First-principles data

Within r2SCAN, Hf16AgC12S8 [P2/m] is found to have a cell volume V of 568.3 Å³ and a number of formula units Z of 1.